Simulation summary

1. orthorhombic CdPbTlY in Pmmm: PBEsol, quasi-harmonic to first order, at constant pressure, with the electrons' part, if any heat capacity at constant pressure at 300 K by PBEsol 103.2 J/(mol K)
2. Li2BiSe2Br in R3m: PBEsol, quasi-harmonic to first order, at constant pressure, with the electrons' part, if any heat capacity at constant pressure at 300 K by PBEsol 142.8 J/(mol K)
3. monoclinic B2BaC5 in C2: PBEsol, quasi-harmonic to first order, at constant pressure, with the electrons' part, if any heat capacity at constant pressure at 300 K by PBEsol 94.4 J/(mol K)
4. cubic La2Sb3Sr2 in I2_13: PBEsol, quasi-harmonic to first order, at constant pressure, with the electrons' part, if any heat capacity at constant pressure at 300 K by PBEsol 178.5 J/(mol K)
5. cubic PaPbRh in F-43m: PBEsol, quasi-harmonic to first order, at constant pressure, with the electrons' part, if any heat capacity at constant pressure at 300 K by PBEsol 76.2 J/(mol K)
6. InAl3 in Pm-3m: PBEsol, quasi-harmonic to first order, at constant pressure heat capacity at constant pressure at 300 K by PBEsol 102.4 J/(mol K)
7. tetragonal LaNi4P4Sr in P4/nmm: PBEsol, quasi-harmonic to first order, at constant pressure, with the electrons' part, if any heat capacity at constant pressure at 300 K by PBEsol 241 J/(mol K)
8. cubic CuS4Ti2: PBEsol, quasi-harmonic to first order, at constant pressure, with the electrons' part, if any heat capacity at constant pressure at 300 K by PBEsol 160.3 J/(mol K)
9. tetragonal P2Ru2Y in I4/mmm: PBEsol, quasi-harmonic to first order, at constant pressure, with the electrons' part, if any heat capacity at constant pressure at 300 K by PBEsol 113.5 J/(mol K)
10. La2Al3Ge4 in Cmce: PBEsol, quasi-harmonic to first order, at constant pressure, with the electrons' part, if any heat capacity at constant pressure at 300 K by PBEsol 219.6 J/(mol K)
11. Ir4Zn3Ge in Im-3m: PBEsol, quasi-harmonic to first order, at constant pressure, with the electrons' part, if any heat capacity at constant pressure at 300 K by PBEsol 195.2 J/(mol K)
12. rhombohedral potassium fluoroboratoberyllate (KBe2(BO3)F2) in R32: PBEsol, quasi-harmonic to first order, at constant pressure heat capacity at constant pressure at 300 K by PBEsol 144.9 J/(mol K)
13. cristobalite-like boron orthophosphate (BPO4): PBEsol, quasi-harmonic to first order, at constant pressure heat capacity at constant pressure at 300 K by PBEsol 79.8 J/(mol K)
14. cubic N4Nd3Th in Pm-3m: PBEsol, quasi-harmonic to first order, at constant pressure, with the electrons' part, if any heat capacity at constant pressure at 300 K by PBEsol 180.0 J/(mol K)
15. rock-salt thorium(IV) carbide (ThC): PBEsol, quasi-harmonic to first order, at constant pressure, with the electrons' part, if any heat capacity at constant pressure at 300 K by PBEsol 46.4 J/(mol K) [experiment: heat capacity 44 J/(mol K) (rock-salt, 298 K)]
16. hexagonal BaNbO6Ta in P-6: PBEsol, quasi-harmonic to first order, at constant pressure, with the electrons' part, if any heat capacity at constant pressure at 300 K by PBEsol 173.7 J/(mol K)
17. tetragonal GaGe2Mo5 in I4/mcm: PBEsol, quasi-harmonic to first order, at constant pressure, with the electrons' part, if any heat capacity at constant pressure at 300 K by PBEsol 192.0 J/(mol K)
18. orthorhombic Hg4Pd2PrTl3 in Amm2: PBEsol, quasi-harmonic to first order, at constant pressure, with the electrons' part, if any heat capacity at constant pressure at 300 K by PBEsol 262 J/(mol K)
19. rhombohedral B2CZr2 in R-3m: PBEsol, quasi-harmonic to first order, at constant pressure, with the electrons' part, if any heat capacity at constant pressure at 300 K by PBEsol 87.0 J/(mol K)
20. rhombohedral CNZr2 in R-3m: PBEsol, quasi-harmonic to first order, at constant pressure heat capacity at constant pressure at 300 K by PBEsol 78.4 J/(mol K)
21. tetragonal PSeY2 in I4_1/amd: PBEsol, quasi-harmonic to first order, at constant pressure heat capacity at constant pressure at 300 K by PBEsol 95.2 J/(mol K)
22. cubic CaZn in Pm-3m: PBEsol, quasi-harmonic to first order, at constant pressure, with the electrons' part, if any heat capacity at constant pressure at 300 K by PBEsol 50.6 J/(mol K)
23. lithium fluoride (LiF): PBEsol, quasi-harmonic to first order, at constant pressure heat capacity at constant pressure at 300 K by PBEsol 43.8 J/(mol K) [experiment: heat capacity 41.9 J/(mol K) (rock-salt, 298 K)]
24. hexagonal zirconium(II) oxide (ZrO): PBEsol, quasi-harmonic to first order, at constant pressure heat capacity at constant pressure at 300 K by PBEsol 40.4 J/(mol K)
25. hexagonal Ac3Bi5Ti in P6_3/mcm: PBEsol, quasi-harmonic to first order, at constant pressure, with the electrons' part, if any heat capacity at constant pressure at 300 K by PBEsol 227.7 J/(mol K)
26. monoclinic HfN3Zr in C2/m: PBEsol, quasi-harmonic to first order, at constant pressure heat capacity at constant pressure at 300 K by PBEsol 95.0 J/(mol K)
27. tetragonal NNiY in P4_2/mmc: PBEsol, quasi-harmonic to first order, at constant pressure, with the electrons' part, if any heat capacity at constant pressure at 300 K by PBEsol 65.4 J/(mol K)
28. orthorhombic B2Os2Pr in Fddd: PBEsol, quasi-harmonic to first order, at constant pressure heat capacity at constant pressure at 300 K by PBEsol 103.0 J/(mol K)
29. rhombohedral COY2 in R-3m: PBEsol, quasi-harmonic to first order, at constant pressure, with the electrons' part, if any heat capacity at constant pressure at 300 K by PBEsol 86.8 J/(mol K)
30. orthorhombic Ga2Ir in Cmcm: PBEsol, quasi-harmonic to first order, at constant pressure, with the electrons' part, if any heat capacity at constant pressure at 300 K by PBEsol 72.6 J/(mol K)
31. monoclinic Cu3P8Si5 in C2: PBEsol, quasi-harmonic to first order, at constant pressure, with the electrons' part, if any heat capacity at constant pressure at 300 K by PBEsol 336 J/(mol K)
32. tetragonal NSbSm2 in P4/nmm: PBEsol, quasi-harmonic to first order, at constant pressure heat capacity at constant pressure at 300 K by PBEsol 92.4 J/(mol K)